Computed values

BaAl2Se2Te2 in Cccm, +2% uniaxial strain along [100]
functional: r²SCAN+D4+SOC
ΔE vs. the undeformed cell: 2.649 meV per atom
uniaxial stress σ (positive in tension): 1.316 GPa